According to HSE, RbCa2AsI2 (P-3m1) has a computed band gap of 2.37 eV.